r2SCAN gives ZnRhPuO6 (space group P-31c) a volume of the unit cell (18 atoms) of 207.7 Å³ and a volume per atom of 11.54 Å³.

CHGNet 0.3.0 (machine-learned potential) gives BiVO$_4$ (bismuth orthovanadate) (space group No. 125) a volume of the unit cell of 156.2 Å³ and a number of atoms in the cell of 12.

r2SCAN gives Na$_2$Te$_2$O$_7$ (space group No. 74) a volume of the unit cell (44 atoms) of 543.8 Å³.

PBEsol gives Ba2AgCuTe2F2 (space group P-4m2) a volume of the unit cell of 183.9 Å³ and a number of formula units Z of 1.

LDA gives B4Te3SeS4 (space group P1) a volume of the unit cell of 275.8 Å³ and a number of formula units Z of 1.

r2SCAN+rVV10 predicts that NiAs-type niobium(II) sulfide (space group No. 194) has a volume of the unit cell (Z = 2) of 62.87 Å³.

mBEEF predicts that Pb6CdSe7 (space group I4/mmm) has a volume of the unit cell (Z = 2) of 809.8 Å³.

HSE06 gives In5P2Sb3 (space group R3m) a volume of the unit cell (hexagonal axes) of 934.9 Å³ and a number of formula units Z of 3.